Simulation summary

Na2GeI4 (I4/mmm); GGA-PBEsol; unit cell volume (14 atoms) 532.2 Å³
La2PdO2 (I4/mmm, no. 139); r²SCAN; cell volume 206.6 Å³; number of formula units Z 2
CrSbO3 (R-3); r²SCAN+U; cell volume V (hexagonal axes) 463.8 Å³; number of formula units Z 6
Ba3GaAlSn2 (Imm2, no. 44); PET-MAD-S 1.6 (machine-learned potential); unit cell volume 497.5 Å³; number of formula units Z 2
V3MoCo3Al (P-6m2, no. 187); GGA-PBEsol; volume of the conventional unit cell (8 atoms) 98.06 Å³
Mn2Co3Si (Cmmm, no. 65); r²SCAN; cell volume V 267.6 Å³; number of formula units Z 4
LaTiSbO6 (P312, no. 149); r²SCAN; unit cell volume (Z = 1) 122.7 Å³; volume per atom 13.63 Å³
Ir3VO8 (Cmmm, no. 65); GGA-PBE; volume of the unit cell 258.0 Å³; number of atoms in the cell 24; volume per atom 10.75 Å³
GdPt3 (Pm-3m, no. 221); r²SCAN; cell volume V (Z = 1) 69.86 Å³
TiCuH (P4/nmm, no. 129); r²SCAN; cell volume V (6 atoms) 61.14 Å³; volume per atom 10.19 Å³
Sc4Mo2Ge3C3 (C2/c, no. 15); r²SCAN; unit cell volume (48 atoms) 718.6 Å³
BaLaAlHfO6 (F-43m, no. 216); HSEsol; volume of the conventional unit cell 492.0 Å³; number of formula units Z 4